Calculated properties

FrPbCl3 (P4/mbm) | r²SCAN+rVV10 | electron effective mass: 0.31 m_e
AgSbSiO5 (Pnna) | r2SCAN meta-GGA | electron effective mass: 0.39 m_e
K7Li5Sb4O16 (P2) | DFT (PBEsol) | electron effective mass: 0.45 m_e
CuPO4 (P21/c) | r2SCAN meta-GGA | electron effective mass: 2.70 m_e
Fr2SeBr6 (Fm-3m) | r²SCAN+rVV10 | electron effective mass: 0.45 m_e
Bi3SbS3 (P21/m), +1% biaxial strain parallel to (100) | DFT-LDA | electron effective mass: 0.15 m_e
Bi3InSb2Te9 (Cm), ultrathin sheet, 2L | DFT-LDA (remark: doubtful) | electron effective mass: 0.49 m_e
C5H4BrNO3 (Pna21) | r²SCAN+rVV10 | electron effective mass: 5.60 m_e
LiBa2AgP2 (P-6m2) | r2SCAN meta-GGA | electron effective mass: 0.45 m_e
SbSeCl (R-3m) | rVV10 | electron effective mass: 0.22 m_e
Ba3PN (P63/mmc) | r²SCAN+rVV10 | electron effective mass: 0.42 m_e
BaSrSn2Se4 (P2/m) | r2SCAN meta-GGA | electron effective mass: 0.24 m_e
Pb2ZnSeTe2 (I-4m2) | r2SCAN meta-GGA | electron effective mass: 0.53 m_e
Na2CdSiO4 (Pc), carriers: electrons | HSE06 with spin-orbit coupling where it matters | electron effective mass: 0.46 m_e
BaHf15O31 (P1) | r2SCAN meta-GGA | electron effective mass: 24.00 m_e
Ba2ZrPbO6 (Fm-3m) | DFT-LDA | electron effective mass: 0.38 m_e
CdMg7S6Se2 (P3m1), +1% biaxial strain in the (0001) plane | HSE06 hybrid DFT | electron effective mass: 0.27 m_e
Tl2LaNpS4 (P2/m) | r²SCAN+rVV10 | electron effective mass: 2.70 m_e
La2PbI2 (P-3m1) | r²SCAN+D3(BJ) | electron effective mass: 0.35 m_e
Ca2BiSbO7 (Imma) | r2SCAN meta-GGA | electron effective mass: 0.33 m_e
C16H18 (P21/c) | r²SCAN+rVV10 | electron effective mass: 1.60 m_e
K2NaVO8 (I-42m) | AM05 | electron effective mass: 3.92 m_e
Sr3Te2S (I4/mmm) | r²SCAN+rVV10 | electron effective mass: 0.38 m_e
BeCuP (R-3m) | DFT (PBEsol) (remark: doubtful) | electron effective mass: 0.41 m_e